Task: estimate the r2SCAN, harmonic result for BaCdS2 (Pnma).
Answer: first phonon band gap edge ratio from r2SCAN (upper/lower, 1 when there is no gap) 1, r2SCAN-calculated energy of zero-point motion 27.2 meV atom⁻¹ and phonon entropy at 298 K calculated with r2SCAN 154.8 J/(mol K)

Q: What does r2SCAN, harmonic give for Li2BeCl4 (Pnma)?
A: The first phonon band gap edge ratio from r2SCAN (upper/lower, 1 when there is no gap) is 1.34, the r2SCAN-calculated energy of zero-point motion is 43.6 meV atom⁻¹ and the phonon entropy at 298 K calculated with r2SCAN is 196.7 J/(mol K).

As measured, Y2WO6 (P2/c) has a standard entropy of 155 J/(mol K).
Task: estimate the r2SCAN, harmonic result for Y2WO6 (P42/mnm).
Answer: first phonon band gap edge ratio from r2SCAN (upper/lower, 1 when there is no gap) 1.09, r2SCAN-calculated energy of zero-point motion 64.4 meV atom⁻¹ and phonon entropy at 298 K calculated with r2SCAN 184.5 J/(mol K)

Q: What does r2SCAN, harmonic give for cubic pyrochlore calcium pyrotantalate (Ca2Ta2O7) (element: Ca)?
A: The first phonon band gap edge ratio from r2SCAN (upper/lower, 1 when there is no gap) is 1.09, the r2SCAN-calculated energy of zero-point motion is 63.3 meV atom⁻¹, the phonon entropy at 298 K calculated with r2SCAN is 232 J/(mol K), the calcium phonon band centre ωav (r2SCAN) is 181 1/cm, the ⟨F⟩_Ca (r²SCAN) is 101 N/m and the RMS displacement of Ca along one axis at 0 K (r2SCAN) is 0.0535 Å.

Task: estimate the r2SCAN, harmonic result for Hf2ZnN (P63/mmc).
Answer: first phonon band gap edge ratio from r2SCAN (upper/lower, 1 when there is no gap) 2.06, r2SCAN-calculated energy of zero-point motion 42.0 meV atom⁻¹ and phonon entropy at 298 K calculated with r2SCAN 124.0 J/(mol K)

Q: What does r2SCAN, harmonic give for Ir2BeGa (Fm-3m) (element: Be)?
A: The first phonon band gap edge ratio from r2SCAN (upper/lower, 1 when there is no gap) is 1.25, the r2SCAN-calculated energy of zero-point motion is 38.8 meV atom⁻¹, the phonon entropy at 298 K calculated with r2SCAN is 116.8 J/(mol K), the beryllium phonon band centre ωav (r2SCAN) is 345 1/cm, the ⟨F⟩_Be (r²SCAN) is 64 N/m and the RMS displacement of Be along one axis at 0 K (r2SCAN) is 0.0744 Å.

Q: What does r2SCAN, harmonic give for Li5Ba3Cu2 (P4/mbm)?
A: The first phonon band gap edge ratio from r2SCAN (upper/lower, 1 when there is no gap) is 1.45, the r2SCAN-calculated energy of zero-point motion is 28.5 meV atom⁻¹ and the phonon entropy at 298 K calculated with r2SCAN is 398 J/(mol K).

Task: estimate the r2SCAN+rVV10, harmonic result for K3ScTe3 (C2/m).
Answer: first phonon band gap edge ratio from r2SCAN (upper/lower, 1 when there is no gap) 1.15, r2SCAN-calculated energy of zero-point motion 19.7 meV atom⁻¹ and phonon entropy at 298 K calculated with r2SCAN 331.1 J/(mol K)

Q: What does r2SCAN, harmonic give for yttrium orthoaluminate (YAlO3) (R-3c)?
A: The first phonon band gap edge ratio from r2SCAN (upper/lower, 1 when there is no gap) is 1, the r2SCAN-calculated energy of zero-point motion is 74.6 meV atom⁻¹ and the phonon entropy at 298 K calculated with r2SCAN is 84.5 J/(mol K).

Q: What does r2SCAN, harmonic give for Zr3SiO8 (I-42m)?
A: The first phonon band gap edge ratio from r2SCAN (upper/lower, 1 when there is no gap) is 1.03, the r2SCAN-calculated energy of zero-point motion is 78.6 meV atom⁻¹ and the phonon entropy at 298 K calculated with r2SCAN is 191 J/(mol K).

Task: estimate the r2SCAN+rVV10, harmonic result for HgCd3S4 (P-43m).
Answer: first phonon band gap edge ratio from r2SCAN (upper/lower, 1 when there is no gap) 1.59, r2SCAN-calculated energy of zero-point motion 31.4 meV atom⁻¹ and phonon entropy at 298 K calculated with r2SCAN 307.2 J/(mol K)

Q: What does r2SCAN, harmonic give for MgHf3N4 (Pm-3m)?
A: The first phonon band gap edge ratio from r2SCAN (upper/lower, 1 when there is no gap) is 1.54, the r2SCAN-calculated energy of zero-point motion is 65.2 meV atom⁻¹ and the phonon entropy at 298 K calculated with r2SCAN is 156.0 J/(mol K).

Q: What does r2SCAN, harmonic give for Nd6TbTe8 (Fm-3m)?
A: The first phonon band gap edge ratio from r2SCAN (upper/lower, 1 when there is no gap) is 1.14, the r2SCAN-calculated energy of zero-point motion is 18.1 meV atom⁻¹ and the phonon entropy at 298 K calculated with r2SCAN is 698 J/(mol K).

Q: What does r2SCAN, harmonic give for Na5Ca2N (R-3m)?
A: The first phonon band gap edge ratio from r2SCAN (upper/lower, 1 when there is no gap) is 1, the r2SCAN-calculated energy of zero-point motion is 27.9 meV atom⁻¹ and the phonon entropy at 298 K calculated with r2SCAN is 305.6 J/(mol K).

Q: What does r2SCAN, harmonic give for Ca2PbSnSi2O10 (P-1)?
A: The first phonon band gap edge ratio from r2SCAN (upper/lower, 1 when there is no gap) is 1.04, the r2SCAN-calculated energy of zero-point motion is 76.8 meV atom⁻¹ and the phonon entropy at 298 K calculated with r2SCAN is 286 J/(mol K).

Task: estimate the r2SCAN, harmonic result for MgAuGa (P-62m).
Answer: first phonon band gap edge ratio from r2SCAN (upper/lower, 1 when there is no gap) 1.17, r2SCAN-calculated energy of zero-point motion 25.8 meV atom⁻¹ and phonon entropy at 298 K calculated with r2SCAN 117.3 J/(mol K)

As measured, B2S3 (phase not stated) has a standard entropy of 100 J/(mol K) (298 K).
Task: estimate the r2SCAN, harmonic result for B2S3 (P1).
Answer: first phonon band gap edge ratio from r2SCAN (upper/lower, 1 when there is no gap) 1.03, r2SCAN-calculated energy of zero-point motion 79.2 meV atom⁻¹ and phonon entropy at 298 K calculated with r2SCAN 119.0 J/(mol K)

Task: estimate the r2SCAN, harmonic result for Li3Mn3O8 (R-3m).
Answer: first phonon band gap edge ratio from r2SCAN (upper/lower, 1 when there is no gap) 1, r2SCAN-calculated energy of zero-point motion 75.7 meV atom⁻¹ and phonon entropy at 298 K calculated with r2SCAN 202 J/(mol K)

Q: What does r2SCAN+rVV10, harmonic give for TaNi5Te2 (I4/mmm)?
A: The first phonon band gap edge ratio from r2SCAN (upper/lower, 1 when there is no gap) is 1, the r2SCAN-calculated energy of zero-point motion is 32.8 meV atom⁻¹ and the phonon entropy at 298 K calculated with r2SCAN is 256.8 J/(mol K).

Task: estimate the r2SCAN, harmonic result for TiVN (P4/nmm).
Answer: first phonon band gap edge ratio from r2SCAN (upper/lower, 1 when there is no gap) 1.38, r2SCAN-calculated energy of zero-point motion 67.2 meV atom⁻¹ and phonon entropy at 298 K calculated with r2SCAN 50.4 J/(mol K)

Q: What does r2SCAN, harmonic give for InPaO4 (C2/c)?
A: The first phonon band gap edge ratio from r2SCAN (upper/lower, 1 when there is no gap) is 1, the r2SCAN-calculated energy of zero-point motion is 58.9 meV atom⁻¹ and the phonon entropy at 298 K calculated with r2SCAN is 129.6 J/(mol K).

Task: estimate the r2SCAN, harmonic result for SmNiGa (P-62m) (element: Ni).
Answer: first phonon band gap edge ratio from r2SCAN (upper/lower, 1 when there is no gap) 1.21, r2SCAN-calculated energy of zero-point motion 23.2 meV atom⁻¹, phonon entropy at 298 K calculated with r2SCAN 118.5 J/(mol K), nickel phonon band centre ωav (r2SCAN) 136 1/cm, ⟨F⟩_Ni (r²SCAN) 68 N/m and RMS displacement of Ni along one axis at 0 K (r2SCAN) 0.0482 Å

Task: estimate the r2SCAN, harmonic result for LiAsN2 (I-42d).
Answer: first phonon band gap edge ratio from r2SCAN (upper/lower, 1 when there is no gap) 1.05, r2SCAN-calculated energy of zero-point motion 86.3 meV atom⁻¹ and phonon entropy at 298 K calculated with r2SCAN 53.6 J/(mol K)

Q: What does r2SCAN, harmonic give for ZrPd2 (I4/mmm)?
A: The first phonon band gap edge ratio from r2SCAN (upper/lower, 1 when there is no gap) is 1, the r2SCAN-calculated energy of zero-point motion is 23.9 meV atom⁻¹ and the phonon entropy at 298 K calculated with r2SCAN is 117.6 J/(mol K).

As measured, CaB2O4 (orthorhombic) has a standard entropy of 105 J/(mol K) (298 K).
Q: What does r2SCAN, harmonic give for CaB2O4 (P21/c)?
A: The first phonon band gap edge ratio from r2SCAN (upper/lower, 1 when there is no gap) is 1, the r2SCAN-calculated energy of zero-point motion is 110.0 meV atom⁻¹ and the phonon entropy at 298 K calculated with r2SCAN is 76.3 J/(mol K).

Task: estimate the r2SCAN, harmonic result for τ-MnAl (P4/mmm).
Answer: first phonon band gap edge ratio from r2SCAN (upper/lower, 1 when there is no gap) 1, r2SCAN-calculated energy of zero-point motion 44.8 meV atom⁻¹ and phonon entropy at 298 K calculated with r2SCAN 47.8 J/(mol K)

Task: estimate the r2SCAN, harmonic result for KCu2VSe4 (Ama2).
Answer: first phonon band gap edge ratio from r2SCAN (upper/lower, 1 when there is no gap) 1.05, r2SCAN-calculated energy of zero-point motion 29.1 meV atom⁻¹ and phonon entropy at 298 K calculated with r2SCAN 307.2 J/(mol K)

Task: estimate the r2SCAN+rVV10, harmonic result for ordered Mg0.2Cd0.8Te (I-4) (element: Te).
Answer: first phonon band gap edge ratio from r2SCAN (upper/lower, 1 when there is no gap) 1.54, r2SCAN-calculated energy of zero-point motion 21.0 meV atom⁻¹, phonon entropy at 298 K calculated with r2SCAN 91.4 J/(mol K), tellurium phonon band centre ωav (r2SCAN) 105 1/cm, ⟨F⟩_Te (r²SCAN) 103 N/m and RMS displacement of Te along one axis at 0 K (r2SCAN) 0.0433 Å

Q: What does r2SCAN, harmonic give for AlGeO3 (P-31m)?
A: The first phonon band gap edge ratio from r2SCAN (upper/lower, 1 when there is no gap) is 1.09, the r2SCAN-calculated energy of zero-point motion is 84.7 meV atom⁻¹ and the phonon entropy at 298 K calculated with r2SCAN is 67.0 J/(mol K).

Q: What does r2SCAN+rVV10, harmonic give for Sr3Ge2O7 (P21/c)?
A: The first phonon band gap edge ratio from r2SCAN (upper/lower, 1 when there is no gap) is 1.03, the r2SCAN-calculated energy of zero-point motion is 61.9 meV atom⁻¹ and the phonon entropy at 298 K calculated with r2SCAN is 277 J/(mol K).

Task: estimate the r2SCAN, harmonic result for MgCdGe2P4 (I-4).
Answer: first phonon band gap edge ratio from r2SCAN (upper/lower, 1 when there is no gap) 1.1, r2SCAN-calculated energy of zero-point motion 44.3 meV atom⁻¹ and phonon entropy at 298 K calculated with r2SCAN 219.2 J/(mol K)

Q: What does r2SCAN, harmonic give for HfSi2O6 (C2/c)?
A: The first phonon band gap edge ratio from r2SCAN (upper/lower, 1 when there is no gap) is 1, the r2SCAN-calculated energy of zero-point motion is 92.6 meV atom⁻¹ and the phonon entropy at 298 K calculated with r2SCAN is 138.6 J/(mol K).